First-principles data

With r2SCAN meta-GGA, we obtain for Mg at a substitutional site next to Mg at a substitutional site in cubic diamond (carbon) a complex binding energy (> 0 is attractive) for (Mg_{C}-Mg_{C}) (q = -2) formed from Mg_{C} (q = -1) + Mg_{C} (q = -1) of 4.16 eV. With r2SCAN meta-GGA, we obtain for Si-site Sc next to Si-site Sc in 4H-silicon carbide a complex binding energy (> 0 is attractive) for (Sc_{Si}-Sc_{Si}) (q = 0) formed from Sc_{Si} (q = 0) + Sc_{Si} (q = 0) of -0.03 eV, a complex binding energy (> 0 is attractive) for (Sc_{Si}-Sc_{Si}) (q = -1) formed from Sc_{Si} (q = -1) + Sc_{Si} (q = 0) of -0.08 eV and a complex binding energy (> 0 is attractive) for (Sc_{Si}-Sc_{Si}) (q = -2) formed from Sc_{Si} (q = -1) + Sc_{Si} (q = -1) of -0.49 eV. With PBE0, we obtain for In-site Si next to In-site Mo in bixbyite indium sesquioxide (Ia-3) a complex binding energy (> 0 is attractive) for (Mo_{In}-Si_{In}) (q = +4) formed from Mo_{In} (q = +3) + Si_{In} (q = +1) of -0.28 eV, a complex binding energy (> 0 is attractive) for (Mo_{In}-Si_{In}) (q = +3) formed from Mo_{In} (q = +2) + Si_{In} (q = +1) of -0.04 eV and a complex binding energy (> 0 is attractive) for (Mo_{In}-Si_{In}) (q = +2) formed from Mo_{In} (q = +1) + Si_{In} (q = +1) of 0.00 eV. Calculations on Sn on Ga's site next to a vacancy of In in InGaZnO4 (P2/m) (an ordered alloy) with PBE0 (remark: the host may rearrange around Sn_Ga–v_In(+1); Sn_Ga–v_In can rearrange into a lower defect; the host may rearrange around v_In(0)) yield a complex binding energy (> 0 is attractive) for (Sn_{Ga}-Va_{In}) (q = +1) formed from Sn_{Ga} (q = +1) + Va_{In} (q = 0) of 0.21 eV. Calculations on C on P's site next to Cd on In's site in zinc-blende InP (F-43m) with HSE06 hybrid DFT (remark: C_P–Cd_In can rearrange into a lower defect) yield a complex binding energy (> 0 is attractive) for (C_{P}-Cd_{In}) (q = -1) formed from C_{P} (q = -1) + Cd_{In} (q = -1) + h⁺ of 0.02 eV and a complex binding energy (> 0 is attractive) for (C_{P}-Cd_{In}) (q = -2) formed from C_{P} (q = -1) + Cd_{In} (q = -1) of -0.50 eV. Calculations on Cl on O's site next to interstitial F in monoclinic ZrO2 (P21/c) with r2SCAN meta-GGA (remark: F_i can rearrange into a lower defect) yield a complex binding energy (> 0 is attractive) for (Cl_{O}-F_{i}) (q = 0) formed from Cl_{O} (q = +1) + F_{i} (q = -1) of 0.76 eV and a complex binding energy (> 0 is attractive) for (Cl_{O}-F_{i}) (q = -1) formed from Cl_{O} (q = 0) + F_{i} (q = -1) of 0.64 eV. Calculations on Hf-site Sc next to O-site F in ordered Hf0.5Zr0.5O2 (Pc) (alloy in an ordered configuration) with HSE06 hybrid DFT yield a complex binding energy (> 0 is attractive) for EF = Ev + Eg/2 of 0.47 eV, a complex binding energy (> 0 is attractive) for n-type limit, EF = Ec of 0.09 eV and a complex binding energy (> 0 is attractive) for neutral defects of 5.01 eV. Calculations on N-site F next to N-site As in gallium(III) nitride (GaN) with r2SCAN meta-GGA yield a complex binding energy (> 0 is attractive) for (As_{N}-F_{N}) (q = +2) formed from As_{N} (q = 0) + F_{N} (q = +2) of 0.16 eV and a complex binding energy (> 0 is attractive) for (As_{N}-F_{N}) (q = 0) formed from As_{N} (q = 0) + F_{N} (q = 0) of 1.08 eV. Calculations on As on Si's site next to interstitial O in α-quartz SiO2 (P3221) with HSE06 hybrid DFT yield a complex binding energy (> 0 is attractive) for p-type limit, EF = Ev of -1.02 eV, a complex binding energy (> 0 is attractive) for EF = Ev + Eg/2 of 2.74 eV and a complex binding energy (> 0 is attractive) for neutral defects of 2.27 eV. Calculations on As-site Se next to As-site O in gallium(III) arsenide (GaAs) with r2SCAN meta-GGA (remark: the host may rearrange around O_As–Se_As(0); the host may rearrange around O_As(-1)) yield a complex binding energy (> 0 is attractive) for (O_{As}-Se_{As}) (q = 0) formed from O_{As} (q = -1) + Se_{As} (q = +1) of 0.84 eV. Calculations on a vacant P site next to P-site Te in gallium(III) phosphide (GaP) with HSE06 hybrid DFT (remark: Te_P–v_P can rearrange into a lower defect; v_P can rearrange into a lower defect) yield a complex binding energy (> 0 is attractive) for p-type limit, EF = Ev of -0.21 eV, a complex binding energy (> 0 is attractive) for EF = Ev + Eg/2 of 0.77 eV and a complex binding energy (> 0 is attractive) for neutral defects of 2.08 eV. Calculations on F on O's site next to a vacancy of O in rutile TiO2 (P42/mnm) with HSE06 hybrid DFT (remark: sensitive to the host's soft mode) yield a complex binding energy (> 0 is attractive) for Fermi level at the host's own trapped electron's level of -0.11 eV and a complex binding energy (> 0 is attractive) for neutral defects of -0.11 eV. With PBE0, we obtain for a H interstitial defect next to Hf-site Sc in hafnium dioxide (HfO2) (Pca21) a complex binding energy (> 0 is attractive) for (Sc_{Hf}-H_{i}) (q = +1) formed from Sc_{Hf} (q = 0) + H_{i} (q = +1) of 0.27 eV, a complex binding energy (> 0 is attractive) for (Sc_{Hf}-H_{i}) (q = 0) formed from Sc_{Hf} (q = -1) + H_{i} (q = +1) of 0.44 eV and a complex binding energy (> 0 is attractive) for (Sc_{Hf}-H_{i}) (q = -2) formed from Sc_{Hf} (q = -1) + H_{i} (q = -1) of -0.02 eV. With HSE06 hybrid DFT, we obtain for Ge-site Si next to Ge-site Sb in rutile germanium oxide a complex binding energy (> 0 is attractive) for p-type limit, EF = Ev of 0.08 eV, a complex binding energy (> 0 is attractive) for EF = Ev + Eg/2 of 0.08 eV, a complex binding energy (> 0 is attractive) for n-type limit, EF = Ec of 0.08 eV and a complex binding energy (> 0 is attractive) for neutral defects of 0.08 eV. Calculations on a native O interstitial next to Ga-site Si in β-gallia with HSE06 hybrid DFT yield a complex binding energy (> 0 is attractive) for Fermi level at the host's own trapped hole's level of -1.04 eV, a complex binding energy (> 0 is attractive) for EF = Ev + Eg/2 of 0.18 eV, a complex binding energy (> 0 is attractive) for n-type limit, EF = Ec of 1.08 eV and a complex binding energy (> 0 is attractive) for neutral defects of 1.04 eV. With HSE06 hybrid DFT, we obtain for O-site Cl next to O-site Cl in zinc(II) oxide (ZnO) a complex binding energy (> 0 is attractive) for (Cl_{O}-Cl_{O}) (q = +2) formed from Cl_{O} (q = +1) + Cl_{O} (q = +1) of -0.49 eV. Calculations on La on Al's site next to Zr on Al's site in α-Al2O3 (R-3c) with HSE06 hybrid DFT yield a complex binding energy (> 0 is attractive) for p-type limit, EF = Ev of -0.23 eV, a complex binding energy (> 0 is attractive) for EF = Ev + Eg/2 of 0.37 eV and a complex binding energy (> 0 is attractive) for neutral defects of 0.39 eV. With HSE06 hybrid DFT, we obtain for a H interstitial defect next to Ca-site Y in α-calcium fluoride a complex binding energy (> 0 is attractive) for neutral defects of 3.90 eV. Calculations on a F interstitial defect next to a C interstitial defect in silicon (Si) with HSE06 hybrid DFT yield a complex binding energy (> 0 is attractive) for (C_{i}-F_{i}) (q = 0) formed from C_{i} (q = -1) + F_{i} (q = +1) of 2.08 eV and a complex binding energy (> 0 is attractive) for (C_{i}-F_{i}) (q = -1) formed from C_{i} (q = 0) + F_{i} (q = -1) of 1.93 eV. With HSE06 hybrid DFT, we obtain for Sn-site Sb next to Sn-site In in tetragonal rutile stannic oxide a complex binding energy (> 0 is attractive) for p-type limit, EF = Ev of -0.01 eV, a complex binding energy (> 0 is attractive) for EF = Ev + Eg/2 of 0.53 eV, a complex binding energy (> 0 is attractive) for n-type limit, EF = Ec of 0.53 eV and a complex binding energy (> 0 is attractive) for neutral defects of 2.84 eV. Calculations on a vacant Sb site next to Ga-site Zn in gallium antimonide (GaSb) with HSE06 hybrid DFT (remark: the host may rearrange around Zn_Ga–v_Sb(-2); v_Sb(-1) can rearrange into a lower defect; v_Sb can rearrange into a lower defect) yield a complex binding energy (> 0 is attractive) for (Zn_{Ga}-Va_{Sb}) (q = -2) formed from Zn_{Ga} (q = -1) + Va_{Sb} (q = -1) of 0.32 eV. With HSE06 hybrid DFT, we obtain for a H interstitial defect next to Si-site C in zinc blende Si0.5Ge0.5 (alloy in an ordered configuration) (remark: C_Si–H_i(-1) can rearrange into a lower defect; C_Si–H_i can rearrange into a lower defect; C_Si(0) can rearrange into a lower defect) a complex binding energy (> 0 is attractive) for (C_{Si}-H_{i}) (q = -1) formed from C_{Si} (q = 0) + H_{i} (q = -1) of 0.82 eV. Calculations on Mo-site Nb next to S-site F in 2H-molybdenum(IV) sulfide with HSE06 hybrid DFT yield a complex binding energy (> 0 is attractive) for (F_{S}-Nb_{Mo}) (q = 0) formed from F_{S} (q = +1) + Nb_{Mo} (q = -1) of 0.86 eV and a complex binding energy (> 0 is attractive) for (F_{S}-Nb_{Mo}) (q = -1) formed from F_{S} (q = 0) + Nb_{Mo} (q = -1) of 0.36 eV. Calculations on Nb on W's site next to a vacancy of W in 2H-WS2 (P63/mmc) with HSE06 hybrid DFT (remark: Nb_W–v_W(-3) may not be converged; v_W(-3) may not be converged) yield a complex binding energy (> 0 is attractive) for n-type limit, EF = Ec of -0.75 eV.